Calculated properties

## MgSn(SO4)3 (space group R3c)
DFT-r2SCAN results
zz component of the Mg electric-field-gradient tensor in its principal axis system: 0.17 ×10²¹ V/m²
ηQ(Mg): 0.00
magnitude of e²qQ/h at the Mg site: 0.820 MHz
highest-frequency Mg NQR line: 0.246 MHz
zz component of the Sn electric-field-gradient tensor in its principal axis system: 0.93 ×10²¹ V/m²
ηQ(Sn): 0.00

## Na2Rh2GeO6 (space group C2/m)
DFT-r2SCAN results
average volume per atom: 11 Å³/atom

## GdSc23PTe12S23 (space group Pm)
r²SCAN+rVV10 results
enthalpy of formation: -1.9 eV per atom

## Ti8CoZn3 (space group P4/mmm), sheared by +3% between the [110] and [001] axes
BEEF-vdW results
magnetization M: 0.0 μB/atom

## Nb3V5Ir4B8 (space group Pm)
DFT-r2SCAN results
orbital-resolved DOS at EF for Nb 4d (eV⁻¹ per Nb atom): 0.52
orbital-resolved DOS at EF for V 3d (eV⁻¹ per V atom): 0.98
orbital-resolved DOS at EF for Ir 5d (eV⁻¹ per Ir atom): 0.65
orbital-resolved DOS at EF for B 2p (eV⁻¹ per B atom): 0.10

## Ag2Au6Sb (space group C2/m)
DFT-r2SCAN results
unscreened Drude plasma energy: 5.76 eV
plasmonic quality factor −ε1/ε2 at 633 nm: 1.0
opaque-surface solar absorptance α_sol: 28 %
light transmittance τv of a 10 nm layer: 29 %
width of the hyperbolic region: 0.00 eV
absorptive part ε2 of the interband dielectric function averaged from 800 to 2500 nm: 49

## Sr2CuZn4Ge3 (space group P-4m2)
DFT-r2SCAN results
shortest Cu–Zn bond length: 2.53 Å
shortest Zn–Ge bond length: 2.53 Å
shortest Sr–Ge bond length: 3.26 Å

## NiV5S8 (space group F-43m)
DFT-r2SCAN results
spontaneous magnetization: 0.43 T